DFT results

We ran r2SCAN+rVV10 on triclinic CH4BaN6O4 [P-1] and found that its mean electron effective mass is 11.00 m_e.
When tetragonal CaPt2Sn2 [P4/nmm] is calculated with DFT-r2SCAN, the colour CIELAB (L*) is 83, the colour CIELAB (a*) is -3, the colour CIELAB (b*) is 15 and the colour CIELAB (C*) is 15.
When orthorhombic caesium calcium iodide [Pnma] is calculated with r2SCAN+rVV10, the electron density of states mass is 1.6 m_e, the effective density of conduction states at 300 K is 4.9e+19 per cm³, the distance to the next conduction band is 0.00 eV, the hole mass is 2.4 m_e, the hole density of states mass is 6.0 m_e and the effective density of valence states at 300 K is 3.7e+20 per cm³.
We ran r2SCAN+D3(BJ) on monoclinic Zn6Te5S [Cm] (remark: without LO-TO splitting) and found that its highest zone-center phonon frequency is 282 cm-1.
When tetragonal LaCu2O4 [I41/a] is calculated with DFT-HSE06, the formation energy is -1.64 eV/atom.
When rhombohedral LuSF [R-3m] is calculated with DFT-HSE06, the calculated least direct gap is 4.32 eV and the calculated band gap with spin-orbit coupling is 3.32 eV.
We ran DFT-HSE06 on monoclinic CsTl2BrF2 [P21/m] and found that its calculated least direct gap is 4.26 eV, its calculated band gap with spin-orbit coupling is 3.89 eV and its calculated least direct gap with spin-orbit coupling is 4.09 eV.
We ran DFT-r2SCAN on olivine-type magnesium thioaluminate and found that its formation energy is -1.40 eV/atom.